Simulation summary

Within DFT-PBEsol, the (111) surface of Cr (Pm-3n) (5.5 Å film) is found to have a surface energy per unit area of 3.90 J m⁻². When Cr (bcc, Im-3m) is measured, the mean surface energy is 2.2 J/m². A (11-20)-oriented surface of trigonal PbCdUO6 (P312) was studied in DFT (r2SCAN), where its surface energy per unit area equals 0.83 J m⁻². Within DFT (r2SCAN), the (131) surface of Nd2Rh4In3 (Cmce) is found to have a surface energy per unit area of 1.39 J m⁻². Within DFT (r2SCAN), a (111)-oriented surface of cubic Ba2Pd (Fd-3m) (terminated at a different atomic plane) is found to have a surface energy per unit area of 0.36 J m⁻². Within r2SCAN+rVV10, a (116)-oriented surface of tetragonal Cs2SnCl4 (I4/mmm) (remark: perhaps lowered by a distortion) is found to have a surface energy per unit area of 0.17 J m⁻². A (11-20)-oriented surface of trigonal Co2AgAl (P3m1) (8.1 Å thick layer) was studied in hybrid DFT (HSE06) (remark: doubtful: it includes the strain energy of another functional's geometry), where its surface energy per unit area equals 1.35 J m⁻². Within DFT (r2SCAN), a (015)-oriented surface of orthorhombic Ac3Cu4Si4 (Immm) is found to have a surface energy per unit area of 1.09 J m⁻². A (001)-oriented surface of orthorhombic Ti2TaSn (Cmcm) was studied in DFT (r2SCAN), where its surface energy per unit area equals 1.94 J m⁻².